At the PET-OMat-S (machine-learned potential) level, Sb2Te2Se [P21/m] shows a lowest q = 0 optical phonon frequency ν_opt (minus sign if imaginary) of 27.11 cm-1.

According to r²SCAN, Ca6Au5Zn [#71] has an ε_2^inter(3 eV) of 6.1 and an ε_2^inter(5 eV) of 5.4.

At the r²SCAN+rVV10 level, VSe3 [#11] shows a d(log moment)/d(log volume) of 0.52 and a B of 26.2 GPa.

According to HISS, C9H6AuClN3PS3 [P-1] (at 6 GPa) has a calculated bandgap of 3.81 eV.

According to r²SCAN, In3GaPAs3 [Cm] (+2% biaxial strain in the (001) plane) has an average volume per atom of 26.9 A^3/atom.

According to r²SCAN + SOC, zincblende ZnPo (remark: The undoped crystal's own electrons and holes change the coefficient by 10 μV/K or more up to 10¹⁹ per cm³ at 300 K, up to 10¹⁹ at 600 K and up to 10²⁰ at 900 K, and the second set's often at heavier doping and lower temperature too. Those values, of which some even have their sign reversed, hang on the gap, and on giving electrons and holes the same relaxation time. r2SCAN can close a real gap. HSE06 gives these bands no gap) has an intrinsic thermopower at 300 K with a scattering rate proportional to the density of states of -84 μV K⁻¹, an intrinsic thermopower at 600 K with a scattering rate proportional to the density of states of -75 μV K⁻¹ and an intrinsic thermopower at 900 K with a scattering rate proportional to the density of states of -67 μV K⁻¹.

According to LDA, Ba3Al2MoO9 [#164] (at 6 gigapascals) has an average volume per atom of 11.5 A^3/atom.

According to r²SCAN+rVV10, Rb2CeCl6 [P-3m1] has an electron density-of-states effective mass of 39 m₀, an effective density of states in the conduction band at 300 K of 6.2e+21 per cm³, a ΔE to next CB of 0.16 eV, a hole effective mass m_p* of 2.9 m₀, a m*_DOS,h of 4.9 m₀ and a N_v at 300 K of 2.7e+20 per cm³.

At the r²SCAN+rVV10 shifted to the HSE06 gap level, SrIn2NpBr8 [#10] shows a calculated absorption onset relative to the band gap of 0.03 eV, a threshold energy for direct absorption of 10 per micrometer of 1.49 eV, a coefficient of direct absorption for 589 nm light of 0.83 per μm and a maximum theoretical PV efficiency for a 0.5-micrometer-thick absorber (direct absorption only) of 28.0 %.

At the HSE06 level, LiV5Cl12 [C2/m] shows a magnitude of the largest V magnetic moment within atomic spheres of 2.49 μ_B.

At the r²SCAN+rVV10 level, NaScCl4 [#60] (remark: without LO-TO splitting) shows a highest optical phonon frequency at Γ of 383 cm-1.

At the r²SCAN level, Ca5YIn6 [Immm] shows a colour parameter L* of 82, a CIELAB a* of 2, a CIELAB yellow-blue coordinate b* of -2 and a chroma C* of 3.

According to r²SCAN+U, La2NiO5 [#12] has a calculated bandgap of 1.18 eV.

According to r²SCAN + SOC, CaMgNbO4F [#15] has an energy separation of the spin-split valence bands of 0.00 meV, an α (VB spin splitting) of 0.00 eV Å, a spin-splitting energy ΔE (CB) of 0.00 meV and a k-linear conduction-band spin-splitting coefficient of 0.00 eV Å.

At the r²SCAN+rVV10 level, CaIn2Bi5 [#139] shows an avg. Bader vol. (Ca) of 15.1 Å3, an avg. Bader vol. (In) of 26.3 Å3 and an avg. Bader vol. (Bi) of 33.7 Å3.

According to r²SCAN, YNi3Rh2 [#65] (remark: metallic, and in good metals electrons carry most of the heat) has a B/G ratio of 2.30, a longitudinal wave velocity of 5.70 km/s, a transverse acoustic velocity of 2.99 km/s, a Debye sound velocity v_D of 3.34 km/s, a Debye temperature of 408 K and a minimum phonon thermal conductivity of 1.1 W/m·K.

At the r²SCAN+rVV10 level, Ta2CTe2 [#164] shows a Ta 5d projected DOS at the Fermi level (states/eV per Ta atom) of 0.28, a C 2p projected DOS at the Fermi level (states/eV per C atom) of 0.023, a Te 5s projected DOS at the Fermi level (states/eV per Te atom) of 0.004 and a Te 5p projected DOS at the Fermi level (states/eV per Te atom) of 0.12.

At the r²SCAN+rVV10 with HSE06 band edges level, orthorhombic Sb2Se3 [#62] (remark: The perfect crystal gains by a distortion that a defect or a carrier set off in another calculation, so it is probably unstable at 0 K, and these numbers are for the undistorted form) shows a p-type doping limit above the VBM of -0.20 eV.

At the HSE06 level, AgZn2InS4 [I-42m] shows a calculated minimum direct energy gap of 2.18 eV, a theoretical density of 4.50 g/cc and an E_hull (compound itself excluded from the hull) of 17 meV per atom.

At the r²SCAN level, Ti4ZnGa11 [#99] shows a ρλ along the worst axis of 50.2 ×10⁻¹⁶ Ω m².

According to r²SCAN+rVV10, CaNi2P4 [#70] has an E_form of -0.70 eV atom⁻¹.

According to r²SCAN with HSE06 band edges, N on O's site in Ba7Zr(BO3)6 [R-3] (site 18f at 0.04 0.15 0.38) has a 0–0 transition energy for electron capture starting from charge state 0 of 3.62 eV, a relaxation energy for electron capture in charge state 0 of 1.23 eV, an average phonon energy for electron capture in charge state 0 of 74 meV, a Huang–Rhys factor S (lower bound, electron capture, q = 0) of 16.6 and a peak photon energy emitted if electron capture by the 0 charge state is radiative of 2.39 eV.

According to r²SCAN, CsPtSn2 [Cmcm] has a R at λ = 450 nm of 33 %, a R at λ = 550 nm of 44 %, a R at λ = 633 nm of 49 % and a R at λ = 650 nm of 47 %.

According to r²SCAN, Mg3HgS2Se2 [#25] has a highest zone-center phonon frequency of the computed cell of 343.6 cm-1.

According to r²SCAN, BaNi2Al9 [#191] has a real part of the dielectric function at 633 nm of -5.5 and an imaginary part of the dielectric constant at a wavelength of 633 nm of 37.

According to DD-RSH-CAM, an O vacancy (VO) in Ca2Pt3O8 [#166] (crystallographic site 6c, frac. coords. [0, 0, 0.1]) (remark: further charges may be stable) has a (0/-) acceptor level above the valence band of 2.12 eV, a (0/-) acceptor level below the conduction band of 2.05 eV, a (-/2-) double acceptor level above the valence band of 2.60 eV and a (-/2-) double acceptor level below the conduction band of 1.57 eV.

At the r²SCAN+rVV10 level, KAs2Se4 [#2] shows an effective hole mass along a direction 8 degrees from the crystallographic b axis of 0.49 m₀, a hole effective mass at 16° from [1−11] of 1.4 m₀ and a hole effective mass at 17° from [10−1] of 2.8 m₀.

At the PET-OMAD-S (machine-learned potential) level, BaPbSSe [#160] shows an average volume per atom of 30.4 A^3/atom.

At the r²SCAN+rVV10 level, Sr3In2O5Br2 [#139] shows an effective mass of electrons of 0.33 m₀.

According to r²SCAN+rVV10, the Pt(001)/SrO-terminated cubic perovskite-type SrTiO3(001) interface (remark: this method failed a lab check: a work of adhesion's change between two substrates) has a separation work of 1.34 J m⁻², an adhesion work (no more than twice the surface energy of the metal) of 1.34 J m⁻² and a contact angle of 118 deg.

At the r²SCAN level, Sc3CuZn3 [#44] shows a DOS at the Fermi level of 0.69 per eV per atom.

At the r²SCAN+rVV10 with HSE06 band edges level, S on Zn's site in Zn5Te4S [Imm2] (site 2a at 0 0 0, in the growth that favours it most) (remark: further charges may be stable) shows a defect formation energy at mid-gap of 2.36 eV.